Computed values

formula & symmetry & theory & unit cell volume (Z = 1) [Å³] \\
\hline
tetragonal intermetallic RuCoAl$_2$ & P4/mmm & r²SCAN & 49.45 \\